DFT results

1. ScTi2ZnC (P4/mmm): r2SCAN average Bader volume per Sc atom 10.8 Å³, average Bader volume per Ti atom 12.1 Å³, average Bader volume per Zn atom 27.0 Å³, average Bader volume per C atom 15.0 Å³
2. S2Se4TaTi2 (#8): rVV10 E_form -1.1 eV atom⁻¹
3. L-Mg2NF(001) deposited on β-YSF(10-10): r2SCAN+rVV10 W_sep 0.647 J/m^2, shortest distance across the interface 2.18 Å, interface dipole barrier -0.996 eV
4. P63mc BeO(11-20) on R-3m Sb2Te2Se(0001): r2SCAN+rVV10 W_sep 0.257 J/m^2, shortest distance across the interface 3.29 Å, interface dipole barrier -0.153 eV
5. junction between MgS and Sn0.03125Ge0.96875 grown on GaAs(110): HSE06+SOC band offset VBM(first layer) − VBM(second layer) -3.376 eV, calculated band gap of the first layer 4.532 eV, calculated band gap of the second layer 0.579 eV
6. Al9GaZn2 (#123): r2SCAN (remark: metallic, and in good metals electrons carry most of the heat) B/G 2.48, speed of longitudinal sound waves 5.89 km/s, transverse speed of sound 3.02 km/s, Debye-averaged speed of sound 3.38 km/s, Debye temperature θD 401 K, amorphous limit of the lattice thermal conductivity 1.1 W/(m·K)
7. Pb3SO4I2 (Amm2): r2SCAN average volume per atom 22 Å³/atom
8. B10CaO19Pu2 (#5): r2SCAN net magnetic moment μ 0.3 μB per atom
9. Fe2SnTa (#225): r2SCAN iron 3d occupation number per atom 6.9, occupied Fe 3d band centre relative to EF -2.24 eV, tantalum 5d occupation number per atom 4.1, occupied Ta 5d band centre relative to EF -2.93 eV, tin 5s occupation number per atom 1.3, occupied Sn 5s band centre relative to EF -9.29 eV
10. In2MoO6 (#136), antisite indium on the molybdenum sublattice, growth conditions giving the lowest defect formation energy: r2SCAN with HSE06 band edges formation energy (charge +1, Fermi level at VBM) 5.88 eV, formation energy (charge 0, Fermi level at VBM) 5.28 eV, formation energy (charge -1, Fermi level at VBM) 6.25 eV, formation energy (charge -2, Fermi level at VBM) 7.24 eV, formation energy (charge -3, Fermi level at VBM) 8.63 eV
11. NpB6O12 (C2/c): r2SCAN+rVV10 modulus of rigidity (G) 30 GPa, E 75 GPa
12. Ag2PdTi (#99): r2SCAN E_form -0.2 eV atom⁻¹
13. DyLi2O2PrSe2 (#99): r2SCAN (remark: 4f levels left out) energy above the convex hull 20 meV atom⁻¹, D_calc 5.93 g/cm3
14. BaHgSn (#187): PBEsol C13 19.45 GPa, C33 43.88 GPa, C44 18.13 GPa, Poisson's ratio (Voigt–Reuss–Hill average) 0.263, polycrystalline longitudinal sound velocity 2.925 km/s, transverse acoustic velocity vT in polycrystalline form 1.660 km/s
15. HfIrRuTl (#216): RPA@r2SCAN E_form -0.4 eV atom⁻¹
16. Y/InP(100) stack: r2SCAN interfacial energy σ -4.04 J/m^2
17. Br6GaK2Sb (#146): r2SCAN+rVV10 dNN(Sb–Br) 2.81 Å, dNN(Ga–Br) 2.92 Å, dNN(K–Br) 3.29 Å
18. V2Pd5 (C2/c), (001) surface, 10.4 Å film: r2SCAN calculated band-gap energy 0.0 eV
19. Bi2O6TiZn (#107): r2SCAN energy separation between the two highest valence bands 0.00 eV
20. Ir5Sn6Bi (I4mm): r2SCAN N(EF) 0.14 per eV per atom
21. Zr3AgZn2 (P4/mmm): r2SCAN E_form -0.2 eV atom⁻¹
22. AgHf2Zn16 (#160): r2SCAN ε′(633 nm) 5.6, imaginary part of the dielectric function at 633 nm 27
23. ZrNbNiSi2 (C2/m): r2SCAN single-crystal elastic constant C44 122 GPa, single-crystal elastic constant C55 110 GPa, single-crystal elastic constant C66 121 GPa, single-crystal elastic constant C15 1.8 GPa, single-crystal elastic constant C25 0.5 GPa, single-crystal elastic constant C35 0.8 GPa
24. ScFeAl (Imma): r2SCAN unscreened Drude plasma energy 3.80 eV, minimum principal-axis bare plasma energy ħω_p,min 3.11 eV, energy of the lowest-lying plasmon 15.51 eV, plasmonic figure of merit −ε′/ε″ at 633 nm 0.15, opaque-surface solar absorptance α_sol 42 %, daylight transmission at 10 nm thickness 29 %